{"compound": "LiLaO2", "space_group": "P2_1/c", "method": "DFT (r2SCAN)", "B0 [GPa]": 108}
{"compound": "BAs:Be ([Be] = 10^19.1 cm⁻³, growth temperature 900 °C, anion share 0.5)", "method": "VASP (PBEsol with hybrid band edges)", "remark": "an upper limit", "log₁₀(compensating charge density/cm⁻³)": 12}
{"compound": "VNbCO", "space_group": "P3m1", "method": "DFT (r2SCAN)", "phonon-limited in-plane resistivity ρab at room temperature [μΩ·cm]": 21.72, "phonon-induced electrical resistivity in the c direction at room temperature [μΩ·cm]": 54.62, "electron-phonon coupling constant λ": 0.304, "electron mean free path λ (300 K) [nm]": 7.030}
{"compound": "Sc2IrAuSb2", "space_group": "I-42d", "method": "DFT-PBE", "ρ [g/cm^3]": 9.02, "energy relative to competing phases [meV atom⁻¹]": -91, "crystal binding energy relative to isolated atoms [eV atom⁻¹]": 4.87}
{"compound": "Ta2Nb2BC", "space_group": "P-3m1", "method": "PET-OMAD-S (machine-learned potential)", "heat of formation [eV atom⁻¹]": -0.47}
{"compound": "HfPtSi", "space_group": "F-43m", "system": "-1.2% biaxial strain in the (001) plane", "method": "GW (G0W0@PBE)", "calculated direct band gap [eV]": 2.711}
{"compound": "In2PSb", "space_group": "P3m1", "method": "DFT-PBEsol", "lattice parameter along the a axis [Å]": 4.368, "unit cell dimension c [Å]": 7.220}
{"compound": "KZrS2", "space_group": "R-3m", "system": "(0001)-oriented surface", "method": "DFT-PBE", "WF [eV]": 2.16}
{"compound": "TiBr3", "space_group": "R-3", "method": "r²SCAN+rVV10", "ρ [g/cm^3]": 4.26, "energy relative to competing phases [meV atom⁻¹]": -77, "crystal binding energy relative to isolated atoms [eV atom⁻¹]": 3.78, "measured": "density = 4.24 g/cm³ (rhombohedral, X-ray diffraction); TiBr3 (phase not stated): cohesive energy = 3.41 eV per atom (heats of formation)"}
{"compound": "GaAlN2", "space_group": "R-3m", "system": "+2% biaxial strain in the (11-20) plane", "method": "DFT-PBEsol", "volume [Å^3/atom]": 9.2}
{"compound": "HoLuO3", "space_group": "R32", "method": "optB86b-vdW", "ρ [g/cm^3]": 9.23, "energy relative to competing phases [meV atom⁻¹]": 41}
{"compound": "ThFe4As12", "space_group": "Im-3", "method": "DFT (r2SCAN)", "volume [Å^3/atom]": 16.7}
{"compound": "Hf6O9N2", "space_group": "Cm", "method": "DFT-PBE", "heat of formation [eV atom⁻¹]": -3.00}
{"compound": "LiLa3MnSb4", "space_group": "I2_12_12_1", "method": "a test of r²SCAN's magnetic order (no splitting calculated)", "mean altermagnetic spin-splitting energy calculated with the HSE06 hybrid functional [eV]": 0.000}
{"compound": "TbAlGeTe", "space_group": "P3m1", "method": "DFT-PBEsol", "volume [Å^3/atom]": 25.9}
{"compound": "Ru4AlSi3", "space_group": "Im-3m", "method": "PET-OMAD-S (machine-learned potential)", "heat of formation [eV atom⁻¹]": -0.76}